First-principles data

rev-vdW-DF2 gives monoclinic Hf2Ti2SnS10 (C2/m) (+1.6% biaxial strain in the (100) plane) a volume of 21.6 Å³ per atom.

DFT (r2SCAN) predicts that La6AuGe2 (Immm) has a states at the Fermi level of 0.94 per eV per atom.

DFT (r2SCAN) gives rhombohedral Sr3Pt7Au2 (R-3m) a resistivity times mean free path along worst axis of 21.5 ×10⁻¹⁶ Ω m².

r²SCAN with HSE06 band edges gives epitaxial strontium titanate on top of germanium (001), with 0 added O atoms (remark: this method failed its lab check) a hole barrier of 2.52 eV.

hybrid DFT (HSE06) predicts that orthorhombic Y2AlSi2 (Immm) (-1% biaxial strain in the (001) plane) has a lowest optical phonon at the zone centre (negative if imaginary) of 157.7 cm⁻¹.

DFT (r2SCAN) gives trigonal CaRuVO6 (P-31c) a gap slope with pressure of -0.9 meV/GPa, a calculated gap slope with log volume of 0.09 eV, a calculated least direct gap slope with log volume of 0.17 eV, a log moment slope with log volume of 0.07 and a hydrostatic bulk modulus of 105 GPa.

DFT (r2SCAN) gives tetragonal ordered Sn0.5Ge0.5O2 (I41/a) a net magnetic moment of 0.00 μB per atom.

DFT (r2SCAN) predicts that monoclinic Mg2FeTaO6 (P21/m) has a Neel temperature of 164 K, a mean field temperature of 340 K, a Curie Weiss temperature of -328 K, a magnon bandwidth of 38 meV, a fastest magnon speed of 20 km/s and a slowest magnon speed of 8.5 km/s.

r²SCAN + spin-orbit coupling predicts that p-type carriers in hexagonal AuInS2 (P63/mmc) (remark: The undoped crystal's own electrons and holes change the coefficient by 10 μV/K or more up to 10¹⁸ per cm³ at 900 K, and the second set's often at heavier doping and lower temperature too. Those values hang on the gap, and on giving electrons and holes the same relaxation time. r2SCAN usually makes a gap too narrow. HSE06 gives these bands a gap of 1.82 eV) has a Seebeck coefficient at 300 K (doping 1e+18 per cm³) of 665 μV/K, a Seebeck coefficient at 300 K (doping 1e+19 per cm³) of 467 μV/K, a Seebeck coefficient at 300 K (doping 1e+20 per cm³) of 268 μV/K and a Seebeck coefficient at 300 K (doping 1e+21 per cm³) of 83 μV/K.

r²SCAN+rVV10 predicts that the Ti2CCl2/ML tin monosulfide contact has a unrelaxed work of separation of 0.248 J/m², a spacing of 3.379 Å, a work function of the contact of 4.718 eV and a change of vacuum level on adding the sheet of 0.040 eV.

DFT (r2SCAN) predicts that Ca2Au4Zn3 (Cmce) has a mean Bader basin volume (Ca) of 13.5 Å³, a mean Bader basin volume (Au) of 26.0 Å³ and a mean Bader basin volume (Zn) of 14.3 Å³.

r²SCAN + spin-orbit coupling predicts that n-type carriers in triclinic SrLaTa2O3N3 (P1) has a highest power factor over relaxation time (with a coefficient of at least 100 microvolt per K, 300 K) of 6.6 ×10¹⁰ W/(m K² s).